First-principles data

Sr(OH)At in Pnma
functional: r2SCAN
number of electrons in occupied 2p states per O atom: 5.2
occupied O 2p band center relative to the valence band maximum: -3.03 eV
number of electrons in occupied 1s states per H atom: 0.3
occupied H 1s band center relative to the valence band maximum: -5.74 eV
number of electrons in occupied 6p states per At atom: 5.7
occupied At 6p band center relative to the valence band maximum: -1.24 eV

hexagonal GaN (10-10) covered by orthorhombic ZnGeN2 (100)
functional: r²SCAN+rVV10
interface separation work (W_sep): 3.99 J/m²
distance between the closest film and substrate atoms: 1.89 Å
interfacial dipole step Δ_dip: 0.17 eV

thortveitite-type Sc2Ge2O7 in C2/m, monoclinic
functional: PBEsol
G_VRH: 55.40 GPa
VRH Young's modulus: 147.9 GPa
ν_VRH: 0.335
longitudinal sound speed in the polycrystalline material: 7.277 km s⁻¹
polycrystalline transverse sound velocity: 3.624 km s⁻¹
Debye temperature derived from elastic moduli: 522.7 K

Ga5As3Se3 in Pmm2, Se vacancy, site 1b at 0 0.5 0.76
functional: r²SCAN+rVV10 with HSE06 band edges
(0/-) level relative to the valence band maximum: 1.12 eV
(0/-) level's depth below the conduction band minimum: 0.35 eV

Ti4MnS8 in C2/m, monoclinic
functional: r2SCAN
elastic constant C46: -4.0 GPa

RhTa5O14 in P2/c
functional: r²SCAN+rVV10
total magnetic moment per atom: 0.00 μ_B/atom

VNbCP in P-6m2, hexagonal
functional: r2SCAN
optical dielectric constant (real part, 633 nm): 0.43
Im(ε) at 633 nm: 21

AlIn4CuO8 in F-43m, cubic, neutral V_O center (next to 1 Al), 28-site supercell
functional: r2SCAN
maximum host-atom displacement: 1.063 Å

SrCuGe2Si in I4mm
functional: PBEsol
wavenumber of the lowest-lying optical phonon at the Brillouin zone centre (negative if imaginary): 110.8 1/cm
phonon contribution to the basal-plane electrical resistivity at 300 K: 9.928 μΩ-cm
c-axis resistivity due to electron-phonon scattering at 300 K: 62.04 μΩ-cm
electron-phonon coupling strength λ: 0.334
300 K electron mean free path: 14.27 nm

RhTi2 in I4/mmm, tetragonal, -1% [001] uniaxial strain
functional: PET-MAD-S 1.6 (machine-learned potential)
wavenumber of the lowest-lying optical phonon at the Brillouin zone centre (negative if imaginary): 186.8 1/cm

Hf2Y2O5Se2 in I4/mmm, tetragonal, F_O center, on the 8g position, fractional coordinates 0, 0.5, 0.1
functional: r²SCAN with HSE06 band edges
(+/-) level relative to the valence band maximum: 2.40 eV
(+/-) level's depth below the conduction band minimum: 0.70 eV

amorphous tin aluminum indium oxide (Al/(Sn+Al+In) = 0.39, In/(Sn+Al+In) = 0.05)
functional: r²SCAN+rVV10
remark: a learned potential made the glass
average Born dynamical charge of aluminum: 2.93 e
average Born dynamical charge of indium: 3.32 e
average Born dynamical charge of oxygen: -2.01 e
average Born dynamical charge of tin: 4.04 e

hexagonal GaTe, conduction-band electrons
functional: HSE06 + SOC
900 K Seebeck coefficient when doped to 1e+18 carriers per cubic centimeter: -490 μV K⁻¹
900 K Seebeck coefficient when doped to 1e+19 carriers per cubic centimeter: -374 μV K⁻¹
900 K Seebeck coefficient when doped to 1e+20 carriers per cubic centimeter: -187 μV K⁻¹
900 K Seebeck coefficient when doped to 1e+21 carriers per cubic centimeter: -67 μV K⁻¹

Ba2ZrSe2S2 in I4/mmm
functional: r²SCAN+rVV10 shifted to the HSE06 gap
static refractive index n(0): 2.63
high-frequency relative permittivity: 6.93
refractive index at 589 nm: 3.18
long-wavelength refractive-index anisotropy: 0.014
birefringence at 589 nm: 0.028
photon energy hν at the 1 per micron onset of direct absorption: 2.08 eV

Tb2BaS4 in Pnma, orthorhombic, S_i center
functional: r²SCAN+rVV10 with HSE06 band edges
remark: further charges may be stable
ZPL for capture of a valence-band hole (initial charge state -2): 2.03 eV
Franck–Condon shift for hole capture at charge -2: 0.88 eV
average phonon energy for hole capture in charge state -2: 27 meV
lower bound on the HR factor for hole capture at charge -2: 32.4
classical hole capture barrier (q = -2): 0.38 eV
emission peak energy for radiative hole capture in charge state -2: 1.15 eV

TiBa3O5 in I4/mcm, tetragonal
functional: HSE06
calculated energy band gap: 4.17 eV